compound & symmetry & method & Zr 4d projected DOS at the Fermi level (states/eV per Zr atom) & Mo 4d projected DOS at the Fermi level (states/eV per Mo atom) \\
\hline
Zr3Mo & Imm2 & r2SCAN & 0.70 & 0.70 \\